Simulation summary

With r2SCAN meta-GGA, we obtain for the La-Sc compound LaSc2 (space group C2/m, no. 12) a formation energy of 0.1 eV per atom.
With r²SCAN+rVV10, we obtain for thallium gallium antimonide (Tl3GaSb4) (space group Pm, no. 6) a formation energy of 0.0 eV per atom.